DFT results

rhombohedral SrMg2P2O8 in R3m
functional: PBEsol
conventional cell volume (hexagonal axes): 428.7 Å³
number of formula units Z: 3

SrHgSb2O7 in Imma
functional: HSE06
unit-cell volume: 575.1 Å³
number of atoms in the cell: 44
volume per atom: 13.07 Å³

tetragonal strontium hafnium oxide in P4/mbm
functional: PBEsol
volume of the unit cell (10 atoms): 134.8 Å³

Ca2Cu2BiSb in P-4m2
functional: PBEsol
volume of the conventional unit cell: 274.9 Å³
number of formula units Z: 2